compound, case, functional, remark, site-to-site standard deviation of the vertical transition level (0 → -1) relative to the valence band maximum [eV]
non-crystalline Al50N50, point defect F_i, HSE06, this method missed its lab check in oxides; a learned potential made the glass; only 3 of 6 sites gave a value, 0.17